Simulation summary

ice VIII (dihydrogen monoxide)
functional: rev-vdW-DF2
cell volume: 151.9 Å³
number of atoms in the cell: 24
volume per atom: 6.330 Å³

rhombohedral CaGe$_2$As$_2$ (R$\bar{3}$m)
functional: r2SCAN+rVV10
cell volume (hexagonal axes): 332.7 Å³
number of atoms in the cell: 15

tI-Na$_2$ZnSn$_5$
functional: r2SCAN
cell volume: 908.8 Å³
number of atoms in the cell: 32

trigonal In$_4$Al$_2$As$_3$Sb$_3$ (P3m1)
functional: PET-OMat-S (machine-learned potential)
cell volume (12 atoms): 370.0 Å³
volume per atom: 30.83 Å³